Computed values

r2SCAN+rVV10 gives C10H10N8O6S in C2/c a hole mass (at 4° from c) of 21 m_e.
r2SCAN+rVV10 gives C20H36BrCuN4 in I-4m2, No. 119 a hole mass (along c) of 24 m_e.
r2SCAN gives Bi3O3(AsO4) in R3m, No. 160 a hole mass (in the ab plane) of 2.1 m_e and a hole mass (along c) of 2.2 m_e.
r2SCAN+rVV10 predicts that LiUI4Cl2 in C2 has a hole mass (at 4° from [101]) of 0.93 m_e, a hole mass (along b) of 1.6 m_e and a hole mass (at 5° from [10−1]) of 14 m_e.